DFT results

Formula & Space group & System & Functional & Result \\
\hline
LaYAl2O6 & Pmn21 & - & the Bethe-Salpeter equation (on r2SCAN's bands) & E$_b$^BSE (lowest singlet exciton) 0.670 eV; energy offset ΔE of the lowest optically bright exciton from the lowest singlet state 0.000 meV; energy difference ΔE between the first non-dark singlet state and the lowest singlet state 0.000 meV; total oscillator strength f$_{tot}$ of the first bright exciton 0.34 per nm³; oscillator strength of the first bright exciton along its strongest polarization direction 1.0 per nm³ \\
LiMg$_4$Ru$_2$H$_{13}$ & P6$_3$/mmc & - & the Bethe-Salpeter equation (on r2SCAN's bands) & E$_b$^BSE (lowest singlet exciton) 0.770 eV; energy of the lowest singlet exciton relative to the lowest triplet 177.5 meV; energy difference ΔE between the first non-dark singlet state and the lowest singlet state 138 meV \\
CaSeO$_3$ & Pnma & - & the Bethe-Salpeter equation (on r2SCAN's bands) & E$_b$^BSE (lowest singlet exciton) 1.227 eV; energy offset ΔE of the lowest optically bright exciton from the lowest singlet state 87 meV; energy difference ΔE between the first non-dark singlet state and the lowest singlet state 87 meV; total oscillator strength f$_{tot}$ of the first bright exciton 1.28 per nm³; oscillator strength of the first bright exciton along its strongest polarization direction 3.8 per nm³; energy of the lowest singlet exciton relative to the lowest triplet 870.8 meV \\
K$_2$AuBi & Cmcm & gap: HSE06 & the Bethe-Salpeter equation (on r2SCAN's bands) & E$_b$^BSE (lowest singlet exciton) 0.113 eV; energy difference ΔE between the first non-dark singlet state and the lowest singlet state 0.000 meV \\
Ge$_7$F$_{16}$ & Cc & gap: HSE06 & the Bethe-Salpeter equation (on r2SCAN's bands) & E$_b$^BSE (lowest singlet exciton) 1.267 eV; energy offset ΔE of the lowest optically bright exciton from the lowest singlet state 0.000 meV; energy difference ΔE between the first non-dark singlet state and the lowest singlet state 0.000 meV; total oscillator strength f$_{tot}$ of the first bright exciton 0.19 per nm³; oscillator strength of the first bright exciton along its strongest polarization direction 0.6 per nm³; energy of the lowest singlet exciton relative to the lowest triplet 1430.0 meV \\